We ran BEEF-vdW on HfSnPtSeS₅ (space group P1, No. 1) and found that its formation energy from the elements is -0.74 eV atom⁻¹.